Calculated properties

| Crystal | Symmetry | Method | Unit cell volume [Å³] | Number of atoms in the cell |
|---|---|---|---|---|
| Al2NP | Pmn21 | PET-OMAD-S (machine-learned potential) | 116.5 | 8 |